First-principles data

R-3c GaF₃ (10-14) on Amm2 BaTiO₃ (010) by r2SCAN+rVV10 => work of separation 1.98 J/m², shortest distance across 1.80 Å, interface dipole 3.00 eV
P6₃/mmc Ti₂AlN (0001) on P6₃/mmc C (0001) by r2SCAN+rVV10 => work of separation 2.33 J/m², shortest distance across 2.16 Å, contact potential 0.541 eV
Ta (110) on a rock salt-structured CaO (001) substrate by r2SCAN+rVV10 (remark: this method failed a lab check: a work of adhesion's change between two substrates) => work of separation 1.27 J/m², work of adhesion (at most twice the metal's surface energy) 1.27 J/m², contact angle 124 degrees
P3₁21 Te (10-10) on P2₁/m PbTi₃O₇ (100) by r2SCAN+rVV10 => work of separation 0.29 J/m², shortest distance across 2.80 Å, interface dipole 0.11 eV
Fd-3m TiW (111) [bcc (111)] on I-42d MgSiAs₂ (100) by r2SCAN+rVV10 (remark: this method failed a lab check: work of separation) => work of separation 3.45 J/m²
R-3m RbLaS₂ (0001) on P6₃/mmc MoSe₂ (0001) by r2SCAN+rVV10 => work of separation 0.203 J/m², shortest distance across 3.48 Å, interface dipole -1.74 eV
P2₁/c La₂SiO₅ (010) on P6₃/mmc WS₂ (0001) by r2SCAN+rVV10 => work of separation 0.35 J/m², shortest distance across 2.67 Å, interface dipole -0.16 eV
P-6m2 WC (11-20) on Fm-3m NiSi₂ (111) by r2SCAN+rVV10 => work of separation 3.28 J/m², shortest distance across 1.83 Å, contact potential 0.0800 eV
Pmn2₁ AgCd₂GaS₄ (100) on Fm-3m GeTe (100) by r2SCAN+rVV10 => work of separation 0.38 J/m², shortest distance across 2.38 Å, interface dipole 0.46 eV
I4/mmm Li2CN2(101) on P4/nmm LaOF(101) by r2SCAN+rVV10 => work of separation 0.756 J/m², shortest distance across 1.85 Å, interface dipole -0.0989 eV
P4₂/mnm RuO₂ (110) on Pca2₁ PtGeSe (010) by r2SCAN+rVV10 (remark: this method failed a lab check: work of separation) => work of separation 1.44 J/m²
P21/m PbTi3O7(001) on R-3m AgScO2(0001) by r2SCAN+rVV10 => work of separation 1.26 J/m², shortest distance across 2.21 Å, interface dipole 0.840 eV
Fm-3m GdSb(100) on Pnma BaCl2(100) by r2SCAN+rVV10 (remark: this method failed a lab check: work of separation) => work of separation 0.60 J/m²
P4/nmm PrSF (001) on I4/mmm CaO₂ (001) by r2SCAN+rVV10 => work of separation 0.593 J/m², shortest distance across 2.47 Å, interface dipole 1.57 eV
Fm-3m SnTe(100) on I4/mmm Ba2SnO4(001) by r2SCAN+rVV10 => work of separation 0.535 J/m², shortest distance across 2.08 Å, interface dipole 1.69 eV
P-3m1 Sb₂Te (0001) on I4/mmm Bi₂O₂Te (101) by r2SCAN+rVV10 (remark: this method failed a lab check: work of separation) => work of separation 0.351 J/m²
Pm-3n V₃Sb (100) on P4₂/mnm SnO₂ (100) by r2SCAN+rVV10 (remark: this method failed a lab check: work of separation) => work of separation 3.91 J/m²
P4mm BaTiO₃ (100) on P-3m1 La₂O₃ (0001) by r2SCAN+rVV10 => work of separation 1.55 J/m², shortest distance across 1.85 Å, interface dipole 0.83 eV
C2/c Cu₆Sn₅ (001) on Pm-3m LaMg (100) by r2SCAN+rVV10 => work of separation 2.40 J/m², shortest distance across 2.78 Å, contact potential 1.98 eV
Fm-3m Pt (111) on I4₁/a ZrGeO₄ (001) by r2SCAN+rVV10 (remark: this method failed a lab check: work of separation) => work of separation 1.17 J/m²
Fm-3m BaS (100) on R-3m BaTiF₆ (10-10) by r2SCAN+rVV10 => work of separation 0.259 J/m², shortest distance across 2.75 Å, interface dipole -0.207 eV
Ga (010) on a CrB-structured TaB (111) substrate by r2SCAN+rVV10 => work of separation 2.81 J/m², work of adhesion (at most twice the metal's surface energy) 2.64 J/m², contact angle 0 degrees, spacing 1.66 Å
P2₁/m MoTe₂ (001) on P4₂/mmc PtS (100) by r2SCAN+rVV10 (remark: this method failed a lab check: work of separation) => work of separation 1.01 J/m²
C2/c Ta2O5(110) on I4/mmm BaO2(001) by r2SCAN+rVV10 => work of separation 0.94 J/m², shortest distance across 2.06 Å, interface dipole 1.54 eV